Calculated properties

crystal & theory & net change in energy since the start [eV] \\
\hline
Si: the Si(001) surface with 3 Ge and 1 Si added, structure c993c0 & r2SCAN & -1.63 \\